NiRh3 (Pm-3m) / r²SCAN / energy above competing phases 20 meV/atom / states at Fermi level 0.94 per eV per atom
HgHf₃Te₆ (R3m, #160) / r2SCAN+rVV10 (remark: with spin-orbit coupling) / energy above competing phases 31 meV/atom
Cr2CN (C2/m) / r²SCAN / energy above competing phases 143 meV/atom / states at Fermi level 0.65 per eV per atom
Pb₂MgReO₆ (Fm3̄m, #225) / r²SCAN (remark: with spin-orbit coupling) / energy above competing phases 32 meV/atom
Ca₂BN₂H (Pnma, #62) / r²SCAN / energy above competing phases -17 meV/atom / cohesive energy 4.92 eV/atom